Computed values

We ran r2SCAN meta-GGA on ScTa6Ge (space group P-1, No. 2) and found that its net magnetic moment μ is 0.0 μB/atom. We ran r2SCAN meta-GGA on NaFeHfTe4 (space group Cm, No. 8) (remark: doubtful) and found that its net magnetic moment μ is 0.4 μB/atom. When Ag3NSeO3 (space group R3c, No. 161) is calculated with r²SCAN+rVV10, the net magnetic moment μ is 0.0 μB/atom. We ran r²SCAN+rVV10 on Ca4Pt2FeNiN2 (space group I4/mmm) (+0.8% biaxial strain in the (001) plane) and found that its net magnetic moment μ is 0.2 μB/atom.